cubic Sc2O3 in Ia-3, N on O's site next to a vacancy of O by r2SCAN -> relative energy of the most stable configuration found at 3.64 Å separation (q = +1, closest pair set to zero) 0.37 eV, relative energy of the most stable configuration found at 3.99 Å separation (q = +1, closest pair set to zero) 0.25 eV, relative energy of the most stable configuration found at 4.2 Å separation (q = +1, closest pair set to zero) 0.23 eV, relative energy of the most stable configuration found at 4.24 Å separation (q = +1, closest pair set to zero) 0.18 eV, relative energy of the most stable configuration found at 4.34 Å separation (q = +1, closest pair set to zero) 0.41 eV, relative energy of the most stable configuration found at 4.48 Å separation (q = +1, closest pair set to zero) 0.48 eV
zinc blende SiGe, C_Si-Ga_Si, compositionally ordered alloy by r2SCAN (remark: C_Si–Ga_Si(-1) can rearrange into a lower defect) -> relative energy of the most stable configuration found at 5.55 Å separation (q = -1, closest pair set to zero) 0.04 eV
α-calcium fluoride, La_Ca-Va_F by r2SCAN (remark: La_Ca–v_F(+2) is lower with its parts further apart) -> relative energy of the most stable configuration found at 4.51 Å separation (q = +2, closest pair set to zero) -0.48 eV
2H-aluminum nitride, C_N-Mg_Al by r2SCAN -> relative energy of the most stable configuration found at 3.08 Å separation (q = -2, closest pair set to zero) -0.57 eV, relative energy of the most stable configuration found at 3.64 Å separation (q = -2, closest pair set to zero) -0.55 eV, relative energy of the most stable configuration found at 4.37 Å separation (q = -2, closest pair set to zero) -0.54 eV
diamond cubic silicon in Fd-3m, Ge_Si-Sb_Si by r2SCAN -> relative energy of the most stable configuration found at 3.85 Å separation (q = +1, closest pair set to zero) 0.02 eV, relative energy of the most stable configuration found at 4.52 Å separation (q = +1, closest pair set to zero) 0.01 eV, relative energy of the most stable configuration found at 5.45 Å separation (q = +1, closest pair set to zero) 0.01 eV
rhombohedral lanthanum aluminum oxide in R-3c, F_O-Si_Al by r2SCAN -> relative energy of the most stable configuration found at 4.14 Å separation (q = +2, closest pair set to zero) -0.13 eV, relative energy of the most stable configuration found at 4.34 Å separation (q = +2, closest pair set to zero) -0.13 eV, relative energy of the most stable configuration found at 4.35 Å separation (q = +2, closest pair set to zero) -0.13 eV
cubic diamond (carbon), Mg_C-S_C by r2SCAN -> relative energy of the most stable configuration found at 2.52 Å separation (q = 0, closest pair set to zero) 1.83 eV, relative energy of the most stable configuration found at 2.95 Å separation (q = 0, closest pair set to zero) 2.75 eV, relative energy of the most stable configuration found at 3.56 Å separation (q = 0, closest pair set to zero) 3.31 eV
monoclinic ZrO2 in P21/c, Ga on Zr's site next to Ta on Zr's site by r2SCAN -> relative energy of the most stable configuration found at 4.56 Å separation (q = 0, closest pair set to zero) 0.21 eV
zinc blende gallium(III) arsenide, In_Ga-Va_Ga by r2SCAN (remark: In_Ga–v_Ga can rearrange into a lower defect) -> relative energy of the most stable configuration found at 5.67 Å separation (q = -3, closest pair set to zero) 0.04 eV
sphalerite zinc(II) selenide, In_Zn-Li_Zn by r2SCAN -> relative energy of the most stable configuration found at 5.67 Å separation (q = 0, closest pair set to zero) 0.10 eV
wurtzite gallium(III) nitride in P6_3mc, Sc_Ga-Zn_Ga by r2SCAN -> relative energy of the most stable configuration found at 4.5 Å separation (q = -1, closest pair set to zero) 0.02 eV